Computed values

RuAl3 (Pm-3n) was studied in HSE06 (remark: doubtful: it includes the strain energy of another functional's geometry), where its E_form equals -0.54 eV/atom.
Na2PmBiS4 (P2/m) was studied in r2SCAN, where its E_form equals -1.49 eV/atom.
V12FeGa3 (Pmmm) was studied in r2SCAN, where its E_form equals -0.20 eV/atom.
Within r2SCAN+rVV10, CaThCl6 (R-3) is found to have an E_form of -2.62 eV/atom.
Within r2SCAN, CaCu6As4 (I4/mmm) is found to have an E_form of -0.26 eV/atom.
Within r2SCAN, Pd8O4BrCl7 (Pmm2) is found to have an E_form of -0.59 eV/atom.
Within r2SCAN+rVV10, Rb5PdO2I (P4/mmm) is found to have an E_form of -1.11 eV/atom.
wurtzite-derived Zn2PN3 was studied in r2SCAN, where its E_form equals -0.54 eV/atom.